Q: What does HSE06+BSE give for monoclinic NaHTe [C2]?
A: The binding energy of the lowest direct exciton is 0.997 eV and the energy of the lowest bright exciton is 2.422 eV.

Task: estimate the r2SCAN+rVV10 result for rhombohedral LaRbSeS [R3m] (for T = 600 K).
Answer: median free path (heat carriers) 9.4 nm, median speed (heat carriers) 1.8 km/s and median lifetime (heat carriers) 4.9 ps